Sc3ZrN3 [I-43m]
functional: r2SCAN with the coupling to phonons
Sommerfeld coefficient γ in r2SCAN, with any correction for spin-orbit coupling: 6.38 mJ/(mol K²)